Cd2NbSbO7 in P4122 was studied in DFT-r2SCAN (remark: no self-trapped carrier was found), where its self-trapping energy E$_{ST}$ for electrons equals 0.00 eV.

monoclinic Sn$_3$V$_4$O$_{16}$ in C2/m was studied in DFT-r2SCAN, where its self-trapping energy E$_{ST}$ for electrons equals 0.50 eV, its self-trapped electron level depth equals 1.52 eV and its energy level below the CBM of an electron self-trapped on V equals 1.52 eV.